Computed values

According to r2SCAN+rVV10, melt-quenched amorphous Si$_{35}$Mg$_{8.8}$O$_{11.2}$N$_{45}$ (remark: a learned potential made the glass) has a vibrational entropy at room temperature of 1.37 k_B per atom and a zero point energy E$_{ZP}$ of 105 meV per atom.
At the r2SCAN level, a-CoFeB (atomic ratio Co:Fe:B = 52:33:15) (remark: a learned potential made the glass) shows a vibrational entropy at room temperature of 3.19 k_B per atom and a zero point energy E$_{ZP}$ of 45.5 meV per atom.
At the r2SCAN+rVV10 level, amorphous Hf54Bi28Si18 oxide (remark: a learned potential made the glass) shows a vibrational entropy at room temperature of 2.61 k_B per atom and a zero point energy E$_{ZP}$ of 68.9 meV per atom.
At the r2SCAN+rVV10 level, melt-quenched amorphous SbTeSe (atomic ratio Sb:Te:Se = 23:39:38) (remark: a learned potential made the glass) shows a vibrational entropy at room temperature of 5.80 k_B per atom and a zero point energy E$_{ZP}$ of 19.2 meV per atom.